Formula & Symmetry & Functional & Result \\
\hline
orthorhombic Mg-Zr-In compound Mg₂ZrIn₃ & Cmmm, orthorhombic & r2SCAN & 11 component of the elastic stiffness tensor in Voigt notation 124 GPa; 12 component of the elastic stiffness tensor in Voigt notation 38.8 GPa; 13 component of the elastic stiffness tensor in Voigt notation 44.6 GPa; 22 component of the elastic stiffness tensor in Voigt notation 113 GPa; 23 component of the elastic stiffness tensor in Voigt notation 49.0 GPa; 33 component of the elastic stiffness tensor in Voigt notation 121 GPa \\
gamma-FeO(OH) & Cmc21 & derived from the RPA on the spins' coupling (on r²SCAN+U's orbitals) & ΔE_RPA = E(FM) − E(lowest antiparallel order) 94 meV per magnetic atom \\